Calculated properties

HSE06 gives CaPbMgO₄ (Imma) a computed direct band gap of 2.60 eV, a computed Eg (with SOC) of 2.60 eV and a computed lowest direct energy gap with spin–orbit effects of 2.60 eV. Experiment gives Li2In2SiS6 (Cc) a band gap of 3.61 eV. PBEsol-1/2 gives Li2In2SiS6 (Cc) (on the r2SCAN structure) a computed direct band gap of 3.45 eV.